LiNbO3-type ZnGeO3 (R3c) was studied in rigid-ion Morse (force field), where its volume of the unit cell (hexagonal axes, 30 atoms) equals 283.4 Å³ and its volume per atom equals 9.447 Å³.